First-principles data

- β-cobalt monoaluminide, (111) biaxial strain, ε∥ = +2.25%, ε⊥ = 0: DFT (PBEsol) resistivity times mean free path, ρλ (in the basal plane) 16.96 10⁻¹⁶ Ω m², resistivity times mean free path, ρλ (along c) 17.02 10⁻¹⁶ Ω m², energy relative to the unstrained cell 16.44 meV/atom, mean in-plane stress, positive in tension 9.809 GPa
- VNbCO [P3m1]: r2SCAN meta-GGA resistivity times mean free path, ρλ (in the basal plane) 14.79 10⁻¹⁶ Ω m², resistivity times mean free path, ρλ (along c) 32.25 10⁻¹⁶ Ω m²
- CsCl-type MgAg, +3% equibiaxial strain in (001): PBE+D3(BJ) resistivity times mean free path, ρλ (in the basal plane) 9.079 10⁻¹⁶ Ω m², resistivity times mean free path, ρλ (along c) 9.043 10⁻¹⁶ Ω m², energy relative to the unstrained cell 7.732 meV/atom
- TiNb₂CN₂ [I4/mmm]: DFT (PBEsol) resistivity times mean free path, ρλ (in the basal plane) 5.294 10⁻¹⁶ Ω m², resistivity times mean free path, ρλ (along c) 26.37 10⁻¹⁶ Ω m², Poisson's ratio (Hill average) 0.264, longitudinal speed of sound in a polycrystal 8.412 km/s, transverse speed of sound in a polycrystal 4.764 km/s, elastic Debye temperature 723.0 K
- 4H-metallic silver [P6₃/mmc]: DFT (PBEsol) resistivity times mean free path, ρλ (in the basal plane) 8.425 10⁻¹⁶ Ω m², resistivity times mean free path, ρλ (along c) 8.766 10⁻¹⁶ Ω m²
- Hf2CB [R-3m], on the lattice of Hf2CN: r2SCAN meta-GGA resistivity times mean free path, ρλ (in the basal plane) 8.118 10⁻¹⁶ Ω m², resistivity times mean free path, ρλ (along c) 10.47 10⁻¹⁶ Ω m²
- AgSn₃ [P6̄m2]: DFT (PBEsol) resistivity times mean free path, ρλ (in the basal plane) 8.671 10⁻¹⁶ Ω m², resistivity times mean free path, ρλ (along c) 12.21 10⁻¹⁶ Ω m², Poisson's ratio (Hill average) 0.429, longitudinal speed of sound in a polycrystal 3.019 km/s, transverse speed of sound in a polycrystal 1.067 km/s, elastic Debye temperature 125.4 K
- L12 YPt₃, +1% equibiaxial strain in (001): DFT (PBEsol) resistivity times mean free path, ρλ (in the basal plane) 10.49 10⁻¹⁶ Ω m², resistivity times mean free path, ρλ (along c) 10.23 10⁻¹⁶ Ω m², energy relative to the unstrained cell 2.790 meV/atom, mean in-plane stress, positive in tension 2.577 GPa